Within SevenNet-0 (machine-learned potential), Ta2AgAl3 (P63/mmc) is found to have a conventional cell volume (Z = 2) of 194.3 Å³.
YLaO3 (R32) was studied in DFT (r2SCAN), where its conventional cell volume (hexagonal axes, 30 atoms) equals 480.9 Å³.
Within DFT (PBE), ilmenite NiTiO3 (R-3) is found to have a conventional cell volume (hexagonal axes) of 307.2 Å³, a number of formula units Z of 6 and a volume per atom of 10.24 Å³.
Within DFT (PBE), InGaSeTe (P42/mcm) is found to have a conventional cell volume of 461.7 Å³ and a number of atoms in the cell of 16.
Within PET-MAD-S 1.6+D3(BJ) (machine-learned potential), ordered InP0.8Sb0.2 (I-4m2) is found to have a conventional cell volume (20 atoms) of 539.6 Å³.
Within MACE-MPA-0 (machine-learned potential), B2 TiRu (Pm-3m) is found to have a conventional cell volume (2 atoms) of 29.13 Å³.
ScAlO3 (scandium aluminate) (R3m) was studied in DFT (PBEsol), where its conventional cell volume (hexagonal axes) equals 155.5 Å³ and its number of atoms in the cell equals 15.
CH7N7O4 (Pc) was studied in r²SCAN+D3(BJ), where its conventional cell volume (Z = 2) equals 339.5 Å³.